Calculated properties

formula; symmetry; method; result
Rb2VS3; Cmcm; r2SCAN+rVV10; "magnetic transition temperature (MFA) 202 K; Θ_CW 202 K; spin-wave bandwidth 207 meV; magnon stiffness 28 meV Å²; exchange stiffness parameter 0.07 pJ/m"
CrHI4; C2/c, #15; r2SCAN+U+rVV10; "magnetic transition temperature (MFA) 103 K; Θ_CW 103 K; spin-wave bandwidth 34 meV"
Y2Cu2O5; Pnma, #62; DFT-r2SCAN; "magnetic transition temperature (MFA) 222 K; Θ_CW -127 K"
Ba3GaSn2O9; P-3m1, #164; DFT-r2SCAN; "magnetic transition temperature (MFA) 115 K; Θ_CW 115 K; spin-wave bandwidth 532 meV"